Simulation summary

KNa2Ag3Cl6 (C2/m, No. 12) by r2SCAN+rVV10 → cell volume V (24 atoms) 539.5 Å³
Ga2Al4P3Bi3 (P-4m2) by r2SCAN+D4 → unit cell volume (12 atoms) 305.6 Å³
Tl3InTe3 (P-1) by r2SCAN+rVV10 → unit cell volume 482.0 Å³, number of formula units Z 2
LaFeO3 (P4mm, No. 99) by r2SCAN+U → volume of the unit cell 60.60 Å³, number of atoms in the cell 5
SnGe2C3 (P3m1, No. 156) by SevenNet-0 (machine-learned potential) → unit cell volume (Z = 1) 82.09 Å³
InAlSn (P4/nmm, No. 129) by DFT-r2SCAN → cell volume 153.8 Å³, number of atoms in the cell 6
K2LiRuF6 (I4/mmm) by DFT-r2SCAN → unit cell volume 261.0 Å³, number of formula units Z 2
Cu2HgPbTe4 (I-42m, No. 121) by BEEF-vdW → volume of the conventional unit cell 531.4 Å³, number of formula units Z 2
MgIn2Se2S2 (Imma, No. 74) by r2SCAN+rVV10 → unit-cell volume 662.8 Å³, number of formula units Z 4
Ca2MgNi2 (Immm) by DFT-r2SCAN → unit cell volume 209.0 Å³, number of formula units Z 2
Na24Er7GaBr48 (P-1) by r2SCAN+rVV10 → volume of the unit cell (80 atoms) 2244 Å³
AgBeAs (P63/mmc, No. 194) by DFT-PBE → unit cell volume 101.9 Å³, number of formula units Z 2
MgNb2Ti (P4/mmm) by DFT-PBEsol → cell volume V 71.59 Å³, number of formula units Z 1
Ti4RhAu3 (I4/mmm, No. 139) by DFT-PBEsol → volume of the unit cell (16 atoms) 250.3 Å³, volume per atom 15.64 Å³
HfPd4Al3 (R-3m, No. 166) by LAK → unit cell volume (hexagonal axes) 382.0 Å³, number of atoms in the cell 24
CaZrCo2 (P4/mmm, No. 123) by PET-OMat-S (machine-learned potential) → unit-cell volume (4 atoms) 70.77 Å³, volume per atom 17.69 Å³